| Formula | Space group | Method | Remark | Result |
|---|---|---|---|---|
| CaBr2·2H2O | Pbcn | r2SCAN+rVV10 | - | unit cell volume (36 atoms) 573.8 Å³ |
| Mg4La2NdCu4 | Immm | MACE-MPA-0 (machine-learned potential) | doubtful: it relaxed to a cell whose proportions differ from the given one's by over 8% | conventional cell volume (Z = 2) 497.3 Å³; volume per atom 22.60 Å³ |
| BaYSbS4 | Pnma | HSEsol | - | cell volume (Z = 4) 710.9 Å³ |
| hexagonal Cd3K2Pb | P63/mmc | r2SCAN | - | volume of the unit cell 363.2 Å³; number of atoms in the cell 12 |
| orthorhombic InNb12Sn3 | Pmmm | PBEsol | - | unit cell volume 291.0 Å³; number of formula units Z 1; volume per atom 18.19 Å³ |
| rhombohedral CdMgS5Zn3 | R3m | LDA | - | volume of the conventional unit cell (hexagonal axes) 614.0 Å³; number of atoms in the cell 30; volume per atom 20.47 Å³ |
| Pb7Bi3O2 | I4/mmm | HSE06 | - | volume of the conventional unit cell (24 atoms) 676.9 Å³ |
| monoclinic F6Li2Sn | C2/m | PBEsol | - | volume of the conventional unit cell (18 atoms) 194.0 Å³ |